Calculated properties

GaP with 30% GaAs, doped with 10^18 cm⁻³ Mg, grown at 1000 °C with anion share 0.9 and 10^−1 bar of hydrogen, annealed at 550 °C
functional: our DFT code (r²SCAN)
decimal logarithm of the hole number density per cubic centimetre: 17.91
acceptor energy level: 0.0337 eV
base-10 logarithm of the compensating charge per cubic centimeter: 15.66
log10 of the solubility limit in cm⁻³: 19.12
supersaturation expressed as a chemical potential difference: -0.470 eV

Na-doped SnS (10^20 cm⁻³) grown at 700 °C with an anion share of 0.8
functional: VASP (PBEsol)
decimal logarithm of the hole number density per cubic centimetre: 20.12
log10 of the solubility limit in cm⁻³: 20.69
supersaturation expressed as a chemical potential difference: -0.311 eV

Li-doped CuI (10^15.1 cm⁻³) grown at 200 °C with an anion share of 1
functional: HSE (33% exact exchange) defect energies in mass action
decimal logarithm of the hole number density per cubic centimetre: 20.66
log10 of the solubility limit in cm⁻³: 20.28
supersaturation expressed as a chemical potential difference: -0.487 eV

GaSb, doped with 10^18.82 cm⁻³ Mg, grown at 550 °C with anion share 0.6
functional: our DFT code (r²SCAN)
decimal logarithm of the hole number density per cubic centimetre: 18.83
acceptor energy level: 0.0102 eV
supersaturation expressed as a chemical potential difference: -0.286 eV

Ge, doped with 10^19.9 cm⁻³ Ga, grown at 600 °C
functional: VASP (PBEsol with hybrid band edges)
decimal logarithm of the hole number density per cubic centimetre: 19.90

CuInS2 doped to 10^19.3 cm⁻³ with sodium and prepared at a growth temperature of 925 °C, a copper share of 1 and an anion share of 1
functional: our DFT code (r²SCAN)
decimal logarithm of the hole number density per cubic centimetre: 21.01
base-10 logarithm of the compensating charge per cubic centimeter: 17.8
supersaturation expressed as a chemical potential difference: 0.0375 eV

GaAs, doped with 10^19 cm⁻³ Be, grown at 875 °C with anion share 0.6
functional: our DFT code (r²SCAN)
decimal logarithm of the hole number density per cubic centimetre: 19.00
acceptor energy level: 0.0202 eV
log10 of the solubility limit in cm⁻³: 20.75
supersaturation expressed as a chemical potential difference: -0.928 eV

CuGaS2 doped to 10^19 cm⁻³ with beryllium and prepared at a growth temperature of 600 °C, a copper share of 0.9 and an anion share of 1
functional: VASP (PBEsol)
decimal logarithm of the hole number density per cubic centimetre: 20.60
base-10 logarithm of the compensating charge per cubic centimeter: 17.07
supersaturation expressed as a chemical potential difference: -0.211 eV

Ge–42% Si alloy with Ga and Sn concentrations of 10^20.2 and 10^20 cm⁻³ respectively, grown at 900 °C and a hydrogen partial pressure of 10^0 bar
functional: VASP (PBEsol with hybrid band edges)
decimal logarithm of the hole number density per cubic centimetre: 20.20
acceptor energy level: 0.0228 eV
log10 of the solubility limit in cm⁻³: 20.33
supersaturation expressed as a chemical potential difference: -0.0729 eV

crystal of GaP with magnesium doping of 10^20 per cm³, thermally annealed at 550 °C following 1000 °C growth at anion share 0.3 under hydrogen at 10^−1 bar
functional: VASP (PBEsol)
decimal logarithm of the hole number density per cubic centimetre: 19.87
base-10 logarithm of the compensating charge per cubic centimeter: 18.95
supersaturation expressed as a chemical potential difference: 0.379 eV

crystal of GaP with zinc doping of 10^18.5 per cm³, thermally annealed at 500 °C following 700 °C growth at anion share 0.2 under hydrogen at 10^−2 bar
functional: VASP (PBEsol)
decimal logarithm of the hole number density per cubic centimetre: 18.40
acceptor energy level: 0.0404 eV
supersaturation expressed as a chemical potential difference: -0.420 eV

550 °C-annealed GaP with a GaAs content of 24% and beryllium doping of 10^17.25 cm⁻³ (growth conditions: 800 °C, anion share 0.4, 10^−1 bar hydrogen)
functional: HSE (33% exact exchange) defect energies in mass action
decimal logarithm of the hole number density per cubic centimetre: 17.22
supersaturation expressed as a chemical potential difference: -0.799 eV

Si_(1−x)Ge_x (x = 45%) doped with 10^15.1 cm⁻³ Ga and grown at 600 °C
functional: VASP (PBEsol)
decimal logarithm of the hole number density per cubic centimetre: 17.95
acceptor energy level: 0.0235 eV
supersaturation expressed as a chemical potential difference: -1.13 eV

(Ta, O) co-doped MoS2–5% WS2 (10^20.6 cm⁻³ Ta, 10^16.3 cm⁻³ O) annealed at 675 °C after growth at 1100 °C in 10^−4 bar of hydrogen at anion share 0
functional: our DFT code (r²SCAN)
remark: hydrogen from H2 or its compound with the anion, whichever gives it the lower chemical potential
decimal logarithm of the hole number density per cubic centimetre: 20.60
log10 of the solubility limit in cm⁻³: 20.87
supersaturation expressed as a chemical potential difference: -0.204 eV

P-doped ZnTe (10^18.25 cm⁻³) grown at 1000 °C with an anion share of 0.45
functional: VASP (PBEsol with hybrid band edges)
decimal logarithm of the hole number density per cubic centimetre: 18.10
base-10 logarithm of the compensating charge per cubic centimeter: 15.36
supersaturation expressed as a chemical potential difference: -0.484 eV

Cd-doped GaSb (10^18.93 cm⁻³) grown at 700 °C with an anion share of 0.9
functional: VASP (PBEsol with hybrid band edges)
decimal logarithm of the hole number density per cubic centimetre: 18.94
acceptor energy level: 0.0118 eV
log10 of the solubility limit in cm⁻³: 20.02
supersaturation expressed as a chemical potential difference: -0.472 eV